Simulation summary

crystal  space group  theory  result
Gd3S4  I-43d  DFT-r2SCAN  distance to the convex hull 55 meV per atom; cohesive energy 5.69 eV per atom; density of states at the Fermi energy 0.84 per eV per atom; unrenormalized Sommerfeld coefficient γ0 13.79 mJ/(mol K²); density 6.72 g/cm^3
Al1 Ca1 Pt1  No. 62  DFT-r2SCAN  distance to the convex hull 0.0 meV per atom; cohesive energy 4.82 eV per atom; density of states at the Fermi energy 0.42 per eV per atom; unrenormalized Sommerfeld coefficient γ0 2.97 mJ/(mol K²); density 7.29 g/cm^3; SOC-corrected formation energy -1.016 eV per atom